First-principles data

Formula; Space group; Method; Unit cell volume [Å³]; Number of atoms in the cell
tetragonal VRuFeO₆; P4₂nm, #102; PBE+U; 191.2; 18